First-principles data

Formula & Space group & Case & Functional & Remark & Result \\
\hline
Cu$_2$TiAl & #194 & - & r2SCAN & - & field gradient Vzz (Cu) -0.18 ×10²¹ V/m²; field gradient's asymmetry (Cu) 0.00; quadrupole coupling size (Cu) 0.980 MHz; highest NQR line (Cu) 0.490 MHz; field gradient Vzz (Ti) -2.09 ×10²¹ V/m²; field gradient's asymmetry (Ti) 0.00 \\
a-O$_{0.6667}$Zr$_{0.1667}$Si$_{0.1667}$ & - & Cu$_{\mathrm{i}}$, mean value for the sites sampled & HSE06 & this method missed its lab check; a learned potential made the glass; only 1 of 6 sites gave a value & vertical level above valence band (charge +3 to +2) 1.55 eV; vertical level below conduction band (charge +3 to +2) 4.10 eV; vertical level above valence band (charge 0 to -1) 5.61 eV; vertical level below conduction band (charge 0 to -1) 0.00 eV \\
3R-molybdenum ditelluride & - & - & r2SCAN + spin-orbit coupling & The undoped crystal's own electrons and holes change the coefficient by 10 μV/K or more up to 10¹⁹ per cm³ at 900 K, and the second set's often at heavier doping and lower temperature too. Those values hang on the gap, and on giving electrons and holes the same relaxation time. r2SCAN usually makes a gap too narrow. HSE06 gives these bands a gap of 1.18 eV & undoped Seebeck coefficient with scattering by density of states (600 K) 6 μV/K; undoped Seebeck coefficient with scattering by density of states (900 K) 14 μV/K \\
PrPt & #62 & - & revPBE & - & lattice constant a 7.498 Å; lattice constant b 4.662 Å; lattice constant c 5.823 Å \\
CaYMo$_2$O$_8$ & #82 & - & HSE06 & - & sizes of the largest moments within atomic spheres (Mo) 0.45 μB \\
zinc-blende BeS & F-43m & Ga on Be's site, in the growth that favours it most & r2SCAN with HSE06 band edges & further charges may be stable & formation energy with Fermi level in mid gap 0.46 eV \\
BaGa$_2$H$_2$ & #164 & - & HSE06 + spin-orbit coupling & - & undoped conductivity over relaxation time (300 K) 17 ×10¹⁸ per Ω m s; undoped conductivity over relaxation time (600 K) 20 ×10¹⁸ per Ω m s; undoped conductivity over relaxation time (900 K) 24 ×10¹⁸ per Ω m s \\
As2Te2S & R-3m & - & r2SCAN + spin-orbit coupling & The undoped crystal's own electrons and holes change the coefficient by 10 μV/K or more up to 10¹⁸ per cm³ at 600 K and up to 10¹⁹ at 900 K, and the second set's often at heavier doping and lower temperature too. Those values hang on the gap, and on giving electrons and holes the same relaxation time. r2SCAN usually makes a gap too narrow. HSE06 gives these bands a gap of 0.81 eV & undoped Seebeck coefficient (a, 600 K) -205 μV/K; undoped Seebeck coefficient (a, 900 K) -123 μV/K; undoped Seebeck coefficient (c, 600 K) 354 μV/K; undoped Seebeck coefficient (c, 900 K) 203 μV/K \\
AgAu$_4$Zn$_2$Si & #166 & - & r2SCAN & - & bulk modulus 107 GPa \\
NiNbO$_4$(100) slab & #12 & 11.4 Å thick & HSE03 & - & work function 6.96 eV \\
Al$_5$PSb$_4$ & #82 & - & PBEsol & - & lattice constant a 9.499 Å; lattice constant c 6.014 Å; density 3.996 g/cm³; mean distance to the nearest neighbour 2.524 Å; shortest distance between two atoms 2.397 Å \\
InGa$_3$P$_2$Sb$_2$ & #156 & - & r2SCAN & - & volume 25.9 Å³ per atom \\
FrK$_2$Cu$_3$Sb$_2$ & #166 & - & r2SCAN & - & formation energy -0.29 eV per atom \\
film of cubic YPd$_3$(100) on orthorhombic SrH$_2$(011) & - & - & r2SCAN+rVV10 & - & shortest distance across 1.70 Å; interface dipole 2.18 eV \\
Rb4Pt3S5 & Fmmm & temperature: 600 & Boltzmann equation in r2SCAN & - & mean lattice thermal conductivity at 600 K by the Boltzmann equation in r2SCAN 0.62 W/(m K); lattice thermal conductivity in its worst direction at 600 K by the Boltzmann equation in r2SCAN 0.33 W/(m K); ratio of the best direction's lattice thermal conductivity to the worst's at 600 K by the Boltzmann equation in r2SCAN 3.06; mean width of the phonons, as a share of their frequency, at 600 K by the Boltzmann equation in r2SCAN 6.83 %; share of the lattice thermal conductivity that is tunnelling between modes at 600 K by the Boltzmann equation in r2SCAN 40.63 % \\
Nb$_3$Mo$_2$ & #139 & - & r2SCAN & - & plasma frequency 7.34 eV; rms Fermi velocity 7.48 ×10⁵ m/s; resistivity times mean free path 7.10 ×10⁻¹⁶ Ω m²; lowest plasma frequency 6.40 eV; highest plasma frequency 7.76 eV; resistivity times mean free path along best axis 6.35 ×10⁻¹⁶ Ω m² \\